ordered Mg0.2Cd0.2Zn0.6S0.2Se0.8 [No. 8] / r²SCAN / conventional cell volume (20 atoms): 477.7 Å³ / volume per atom: 23.88 Å³
Ca4PdPt2Ag [R-3m] / r²SCAN / conventional cell volume (hexagonal axes, Z = 3): 523.2 Å³
HfTiC2 [P4/mmm] / GGA-PBEsol / conventional cell volume (4 atoms): 44.90 Å³
erbium gallium oxide Er3GaO [No. 221] / r²SCAN / conventional cell volume: 101.4 Å³ / number of atoms in the cell: 5
Zn2SeTe [R3m] / LDA / conventional cell volume (hexagonal axes): 299.7 Å³ / number of atoms in the cell: 12
Pt2PdMn3 [P3m1] / GGA-PBEsol (remark: not the ground state) / conventional cell volume (6 atoms): 83.03 Å³
vanadium tungsten oxide V2WO8 [No. 8] / r2SCAN+rVV10 / conventional cell volume (Z = 2): 280.5 Å³ / volume per atom: 12.75 Å³
sodium strontium selenide Na2SrSe2 [No. 164] / AM05 / conventional cell volume: 138.7 Å³ / number of formula units Z: 1
ZrCo5P2 [Immm] / r²SCAN / conventional cell volume: 187.8 Å³ / number of atoms in the cell: 16 / volume per atom: 11.74 Å³
SrMgInZn [R3m] / WC / conventional cell volume (hexagonal axes): 319.7 Å³ / number of formula units Z: 3
C16H12ClNO2S [Cc] / r2SCAN+rVV10 / conventional cell volume: 1373 Å³ / number of formula units Z: 4 / volume per atom: 10.40 Å³
LaTaN2O [No. 69] / GGA-PBEsol / conventional cell volume (Z = 8): 516.9 Å³